- ZrPt6Zn5 in Cmmm, (010) surface, 18.0 Å film: PBEsol density of states within about 0.2 eV of the Fermi energy 0.418 states/eV per atom
- Cr2W3 in P4/mmm: HSE06 density of states within about 0.2 eV of the Fermi energy 0.242 states/eV per atom